Within DFT (r2SCAN), Y2SiGe3 in C2221 is found to have a density of 5.558 g/cm^3, an average distance from each atom to its closest neighbor of 2.640 angstrom, a unit-cell parameter a of 5.595 angstrom, a lattice parameter b of 16.16 angstrom, a c of 5.599 angstrom and an average distance between Si and its 3 nearest neighbours of 2.439 angstrom.

amorphous silicon sodium oxide (Si0.7Na0.3O1.55) was studied in r2SCAN+rVV10 (remark: a learned potential made the glass), where its density equals 2.322 g/cm^3, its E equals 53.502 GPa, its mean cationic coordination number ⟨CN⟩ equals 4.267, its bond length averaged over all bonds equals 1.891 angstrom and its formation energy relative to the pure elements equals -2.835 eV/atom.